Simulation summary

Within r2SCAN, orthorhombic YCoC2 (No. 38) is found to have a total magnetization per formula unit of 0.00 μB.

Within r2SCAN, monoclinic Th2Tc3Fe (No. 12) is found to have a total magnetization per formula unit of 0.00 μB.

tetragonal RuOsAu3Al3 (No. 99) was studied in PBEsol, where its total magnetization per formula unit equals 0.00 μB.

Within r²SCAN+rVV10, monoclinic Sr2BiI (No. 15) is found to have a total magnetization per formula unit of 0.00 μB.

Within PBE, trigonal HfZr3Mn8 (No. 156) (remark: another spin order may be lower) is found to have a total magnetization per formula unit of 4.42 μB.

Within r²SCAN+U, Cs2V2HF5 (Amm2) is found to have a total magnetization per formula unit of 0.00 μB.

cubic Sc3SnB (No. 221) was studied in r²SCAN+rVV10, where its total magnetization per formula unit equals 0.00 μB.

orthorhombic NiFe3 (No. 47) was studied in r²SCAN+rVV10 (remark: another spin order may be lower), where its total magnetization per formula unit equals 9.28 μB.

Within r²SCAN+rVV10, monoclinic Rb2SrHfO4 (No. 13) is found to have a total magnetization per formula unit of 0.00 μB.

rhombohedral Ti2FeCoSb2 (No. 160) was studied in PBEsol, where its total magnetization per formula unit equals 0.88 μB.

Within LDA, FePt3 (I4/mmm) is found to have a total magnetization per formula unit of 3.78 μB.

tetragonal Co8Ru (No. 139) was studied in r²SCAN+rVV10 (remark: another spin order may be lower), where its total magnetization per formula unit equals 16.47 μB.

Within r2SCAN, rhombohedral Li2MgMo6CN8 (No. 160) is found to have a total magnetization per formula unit of 0.00 μB.

Within PBE, Ti4MoAl3 (Im-3m) is found to have a total magnetization per formula unit of 0.00 μB.

SbVSe4 (P63/mmc) was studied in optB86b-vdW (remark: another spin order may be lower), where its total magnetization per formula unit equals 1.04 μB.

monoclinic Rh5B2 (No. 12) was studied in r2SCAN, where its total magnetization per formula unit equals 0.95 μB.

CaPd3Au2 (P6/mmm) was studied in r2SCAN, where its total magnetization per formula unit equals 0.00 μB.

monoclinic HfTiMo2O8 (No. 3) was studied in PBEsol (remark: another spin order may be lower), where its total magnetization per formula unit equals 3.69 μB.

HgCd(SeCN)4 (I-4) was studied in r2SCAN, where its total magnetization per formula unit equals 0.00 μB.

BaNiO2 (P6/mmm) was studied in r²SCAN+U, where its total magnetization per formula unit equals 0.00 μB.

Within HSE06+D3, CuHgInTe3 (Cm) is found to have a total magnetization per formula unit of 0.00 μB.

Within r²SCAN+rVV10, orthorhombic MgSnO3 (No. 63) is found to have a total magnetization per formula unit of 0.00 μB.

orthorhombic NbTi3O8 (No. 21) was studied in PBEsol, where its total magnetization per formula unit equals 0.00 μB.

Ag2ScRuO5 (Cm) was studied in r2SCAN, where its total magnetization per formula unit equals 0.03 μB.